Q: What does PET-OMAD-S (machine-learned potential) give for MgHg₂STe₂ (P3m1)?
A: The unit-cell volume is 184.5 Å³ and the number of atoms in the cell is 6.

Q: What does HSE12s give for Nb₃Ru₄In (R-3m)?
A: The unit cell volume (hexagonal axes) is 372.1 Å³ and the number of formula units Z is 3.